Calculated properties

When AgLi₄I₅ (I4/mmm) is calculated with vdW-DF-cx, the unit cell volume is 530.9 Å³ and the number of atoms in the cell is 20.
When HfAl₂SrO₆ (R32) is calculated with DFT-r2SCAN, the unit cell volume (hexagonal axes) is 304.7 Å³ and the number of atoms in the cell is 30.
When Sn₃GaIn₂Ag₂ (C222) is calculated with DFT-r2SCAN, the unit cell volume (Z = 2) is 372.9 Å³.
We ran DFT-r2SCAN on NbSi₂C₃ (Imm2) and found that its unit cell volume is 138.7 Å³ and its number of atoms in the cell is 12.